Within r2SCAN+D3(BJ), YRh2Sn (I4/mmm) is found to have a mean density of states in a window of roughly ±0.2 eV centred on EF of 0.356 states/eV per atom and an average Fermi velocity of 5.920 10⁵ m/s. PdAl2 (Fm-3m) ((110)-plane biaxial strain: -1.5%, cell clamped out of plane) was studied in HSE06, where its mean density of states in a window of roughly ±0.2 eV centred on EF equals 0.322 states/eV per atom, its average Fermi velocity equals 12.52 10⁵ m/s, its E_strain equals 6.820 meV per atom and its average in-plane normal stress (+ tensile, − compressive) equals -4.369 GPa. Ni3In (P63/mmc) was studied in vdW-DF, where its mean density of states in a window of roughly ±0.2 eV centred on EF equals 1.409 states/eV per atom and its largest atomic spin magnetic moment equals 0.000 μ_B. Ta4SnC2As (P-6m2) was studied in r2SCAN+SOC, where its mean density of states in a window of roughly ±0.2 eV centred on EF equals 0.350 states/eV per atom.